Calculated properties

We ran DFT (r2SCAN) on Hf4Bi2AsP (space group P-3m1, no. 164) and found that its elastic stiffness C11 is 169 GPa, its elastic stiffness C12 is 79.4 GPa, its elastic stiffness C13 is 91.2 GPa, its elastic stiffness C33 is 192 GPa, its elastic stiffness C44 is 103 GPa and its elastic stiffness C14 is -4.5 GPa.

We ran DFT (r2SCAN) on GdCo2B2 (space group I4/mmm) and found that its elastic stiffness C11 is 343 GPa, its elastic stiffness C12 is 101 GPa, its elastic stiffness C13 is 79.0 GPa, its elastic stiffness C33 is 207 GPa, its elastic stiffness C44 is 95.5 GPa and its elastic stiffness C66 is 159 GPa.

When Sr2IrAu3Ga4 (space group P-4m2, no. 115) is calculated with DFT (r2SCAN), the elastic stiffness C11 is 112 GPa, the elastic stiffness C12 is 50.0 GPa, the elastic stiffness C13 is 77.0 GPa, the elastic stiffness C33 is 126 GPa, the elastic stiffness C44 is 43.1 GPa and the elastic stiffness C66 is 9.0 GPa.

We ran DFT (r2SCAN) on Cr2AsP (space group Pmmn, no. 59) and found that its elastic stiffness C44 is 104 GPa, its elastic stiffness C55 is 48.6 GPa and its elastic stiffness C66 is 109 GPa.